Simulation summary

Calculations on the (0001) surface plane of CaNi3Sr [No. 164] (slab: large) with RPBE yield an adsorption energy of H by RPBE of -0.52 eV, an adsorption energy of CO by RPBE of -0.44 eV and an adsorption energy of H less that of CO by RPBE of -0.08 eV.